Calculated properties

a-Zr<sub>53</sub>Ni<sub>47</sub> / r2SCAN (remark: a learned potential made the glass) / density 7.449 g/cm³ / mean coordination 12.157 / mean bond length 2.891 Å / formation energy -0.287 eV/atom
tetragonal LaMgIn<sub>2</sub>Al in I-4m2, tetragonal / r2SCAN / electrons per atom (filled shells, La 5d) 2.2 / band centre from the Fermi level (filled shells, La 5d) -2.05 eV / electrons per atom (filled shells, La 4f) 0.1 / band centre from the Fermi level (filled shells, La 4f) -1.33 eV / electrons per atom (filled shells, In 5s) 1.1 / band centre from the Fermi level (filled shells, In 5s) -6.49 eV
tetragonal Mg<sub>2</sub>AuInSe<sub>4</sub> in I-42m, tetragonal / HSE06 / theoretical band gap 1.61 eV
orthorhombic Ti<sub>2</sub>Rh in Cmcm, orthorhombic / r2SCAN / states at the Fermi level 0.77 per eV per atom
tetragonal YSc<sub>2</sub>Pd<sub>3</sub> in P4/mmm, tetragonal / vdW-DF3-opt2 / density of states within about 0.2 eV of the Fermi level 0.665 states/eV per atom
trigonal SrAg<sub>2</sub>Te<sub>2</sub> in P-3m1, trigonal, mobile holes (h⁺) / HSE06+SOC / Seebeck coefficient at 900 K (doping 1e+18 per cm³) 598 μV/K / Seebeck coefficient at 900 K (doping 1e+19 per cm³) 402 μV/K / Seebeck coefficient at 900 K (doping 1e+20 per cm³) 219 μV/K / Seebeck coefficient at 900 K (doping 1e+21 per cm³) 79 μV/K
spinel MgSc2Se4 in Fd-3m, interstitial H / r2SCAN with HSE06 band edges / transition level above valence band (+1/-1) 1.52 eV / transition level below conduction band (+1/-1) 0.51 eV
MgNi2Ga in P4/mmm / optB86b-vdW / density of states within about 0.4 eV of the Fermi level 0.523 states/eV per atom
monoclinic Tm<sub>2</sub>OS<sub>2</sub> in P2<sub>1</sub>/c, monoclinic, (100) facet, top layer S, then Tm, from the bulk band edges / r2SCAN (remark: 4f levels left out) / surface electron affinity 2.32 eV
minrecordite (CaZn(CO<sub>3</sub>)<sub>2</sub>), Ca self-interstitial / HSE06 (remark: further charges may be stable) / transition level above valence band (+1/0) 4.30 eV / transition level below conduction band (+1/0) 1.88 eV
Ba8Ti3Nb4O24 in P3m1 / r2SCAN / electrons per atom (filled shells, O 2p) 5.0 / band centre from the valence band top (filled shells, O 2p) -2.04 eV
Li(NH3)BH4 in Pnma / r2SCAN+rVV10 shifted to the HSE06 gap / refractive index at 589 nm (along a) 1.49 / refractive index at 589 nm (along b) 1.51 / refractive index at 589 nm (along c) 1.50
tetragonal BaCaSi in P4/nmm, tetragonal, at 300 K / r2SCAN / lattice thermal conductivity 2.4 W/(m K) / isotopically pure lattice thermal conductivity 2.4 W/(m K) / lattice thermal conductivity in 100 nm grains 1.9 W/(m K) / lattice thermal diffusivity 2.0 mm²/s / isochoric heat capacity 1.17 MJ/(m³ K) / heat capacity weighted anharmonic linewidth percent of frequency 1.9
CaZn2Sn2 in C2/m / r2SCAN / bulk modulus 55 GPa
hexagonal Ti<sub>6</sub>Bi<sub>2</sub>As in P-62m, hexagonal, (0001) facet, top layer Ti<sub>3</sub>As, then Ti<sub>3</sub>Bi<sub>2</sub> and, on the other side, top layer Ti<sub>3</sub>Bi<sub>2</sub>, then Ti<sub>3</sub>As / r2SCAN / mean surface energy 1.57 J/m² / mean tensile surface stress averaged over directions 0.5 N/m
orthorhombic Cs<sub>2</sub>SiP<sub>2</sub> in Ibam, orthorhombic / r2SCAN+rVV10 / elastic constant (C11) 31.1 GPa / elastic constant (C12) 13.5 GPa / elastic constant (C13) 10.4 GPa / elastic constant (C22) 41.1 GPa / elastic constant (C23) 6.5 GPa / elastic constant (C33) 90.5 GPa
triclinic C<sub>10</sub>H<sub>8</sub>Cl<sub>2</sub>O<sub>4</sub> in P-1, triclinic / r2SCAN+SOC / valence spin splitting 0.00 meV / valence spin splitting coefficient α 0.00 eV Å / conduction spin splitting 0.00 meV / conduction spin splitting coefficient α 0.00 eV Å
tetragonal LaIn<sub>2</sub>Sn in P4/mmm, tetragonal / r2SCAN / unscreened plasma energy of free electrons 6.39 eV / least unscreened plasma energy over polarisations 6.26 eV / lowest plasmon 12.38 eV / plasmonic quality −ε1/ε2 at 633 nm 0.84 / sunlight absorbed by an opaque piece 27 % / daylight through a 10 nm film 23 %
HfHCl3 in Ima2 / r2SCAN+rVV10 / formation energy -1.58 eV/atom
Sc5Ge3 in P63/mcm / r2SCAN / unscreened plasma energy of free electrons 1.73 eV / lowest plasmon 15.69 eV / sunlight absorbed by an opaque piece 51 % / daylight through a 10 nm film 24 % / width of hyperbolic range 0.00 eV / mean interband ε2 from 800 to 2500 nm 20
Ba12Ga3O4 in Im-3 / r2SCAN+rVV10 / interband ε2 (0.5 eV) 23 / interband ε2 (0.75 eV) 31 / interband ε2 (1 eV) 24 / interband ε2 (1.25 eV) 18 / interband ε2 (1.5 eV) 12 / interband ε2 (2 eV) 8.8
monoclinic Cu<sub>2</sub>AuZnAl in P2<sub>1</sub>/m, monoclinic / r2SCAN / width of hyperbolic range 0.00 eV / mean interband ε2 from 800 to 2500 nm 40
rhombohedral KTlO<sub>2</sub> in R-3m, rhombohedral / PBEsol+D4 / lowest optical phonon at the zone centre (negative if imaginary) 106.7 cm⁻¹
orthorhombic Sc<sub>3</sub>Ag in Imma, orthorhombic / r2SCAN / net magnetic moment 0.00 μB/atom